{"compound": "1L-YOI/1L-PdS2", "method": "r2SCAN+rVV10 with HSE06 band edges", "remark": "this method failed a lab check: barrier for holes", "band offset VBM(PdS2) − VBM(YOI) [eV]": 0.683}
{"compound": "1L-PtTeS/1L-ZrSeS", "method": "r2SCAN+rVV10 with HSE06 band edges", "remark": "this method failed a lab check: barrier for holes", "band offset VBM(ZrSeS) − VBM(PtTeS) [eV]": 0.224}
{"compound": "1L-MoS2/1L-MoTeS", "method": "r2SCAN+rVV10 with HSE06 band edges", "remark": "this method failed a lab check: barrier for holes", "band offset VBM(MoTeS) − VBM(MoS2) [eV]": 0.0121}
{"compound": "1L-MoxW1−xTe2 (x = 0.25)/1L-HfSe2", "method": "r2SCAN+rVV10 with HSE06 band edges", "remark": "unreliable, as it has next to no gap; this method failed a lab check: barrier for holes", "band offset VBM(HfSe2) − VBM(Mo0.25W0.75Te2) [eV]": -0.965}
{"compound": "1L-PtTe2/1L-PtTeSe", "method": "r2SCAN+rVV10 with HSE06 band edges", "remark": "unreliable, as it has next to no gap; this method failed a lab check: barrier for holes", "band offset VBM(PtTeSe) − VBM(PtTe2) [eV]": -0.803}
{"compound": "1L-PtSeTe/1L-HfNBr", "method": "r2SCAN+rVV10 with HSE06 band edges", "remark": "this method failed a lab check: barrier for holes", "band offset VBM(HfNBr) − VBM(PtSeTe) [eV]": -2.20}